Calculated properties

Compound	Symmetry	Theory	Result
GeSi7	Amm2	GFN1-xTB (tight binding)	unit cell volume (16 atoms) 356.2 Å³
CaSnF4	P4/mmm	r2SCAN meta-GGA	unit cell volume 89.34 Å³; number of formula units Z 1; volume per atom 14.89 Å³
Au₃BiTe₄	I4/mmm	DFT (PBEsol)	unit cell volume 406.8 Å³; number of atoms in the cell 16
Au2CrF7	C2/m	r2SCAN+U	cell volume V (20 atoms) 326.6 Å³; volume per atom 16.33 Å³
rock-salt LaS	Fm-3m	DFT-LDA	unit-cell volume 192.0 Å³; number of formula units Z 4; volume per atom 24.00 Å³
W₂Ru₃Os₃	Pm	r2SCAN meta-GGA	unit cell volume 114.0 Å³; number of formula units Z 1
LiAuSn₂	P3̄m1	CHGNet 0.3.0 (machine-learned potential)	cell volume 95.04 Å³; number of formula units Z 1
Co₃Ga₄	R3̄m	r2SCAN meta-GGA	unit-cell volume (hexagonal axes) 269.8 Å³; number of formula units Z 3; volume per atom 12.85 Å³